Calculated properties

| formula | space group | theory | result |
|---|---|---|---|
| SrCo$_2$In$_9$ | #191 | r2SCAN | conventional cell volume (Z = 1) 277.6 Å³ |
| Er$_4$FeGe | #124 | PBE | volume of the unit cell (12 atoms) 289.0 Å³ |
| Ag$_2$VAsO$_6$ | #2 | PBEsol | unit cell volume 260.5 Å³; number of formula units Z 2; volume per atom 13.02 Å³ |
| MgZnIn$_4$O$_8$ | #216 | PBEsol | volume of the conventional unit cell 715.4 Å³; number of formula units Z 4 |
| CoNi$_2$Bi$_2$S$_2$ | #12 | r2SCAN | unit cell volume (28 atoms) 512.1 Å³ |
| rutile IrO$_2$ | - | LDA | unit-cell volume (6 atoms) 61.77 Å³ |
| KNdO2 | R-3m | r2SCAN | volume of the unit cell (hexagonal axes, 12 atoms) 209.8 Å³ |
| Ni2Pd2SbAs | P4mm | HISS | unit cell volume 89.03 Å³; number of formula units Z 1 |